DFT results

At the a search for surface states (r2SCAN+rVV10) level, Tl$_{3}$BS$_{3}$ (space group R3m, No. 160) shows a calculated total extent of surface states into the band gap of 0.00 eV, a calculated extent of occupied surface states into the band gap of 0.00 eV and a calculated extension of empty surface states into the gap from the conduction band edge of 0.00 eV.